Computed values

Ag₅Zn₂Al₂ intermetallic in P1̄
functional: r²SCAN
stiffness coefficient c26: -7.0 GPa
stiffness coefficient c34: -7.1 GPa
stiffness coefficient c36: -6.5 GPa

MnO₈P₂Zn₂ in P1̄
functional: r2SCAN+U
stiffness coefficient c45: -11.0 GPa
stiffness coefficient c46: 4.4 GPa
stiffness coefficient c56: 1.8 GPa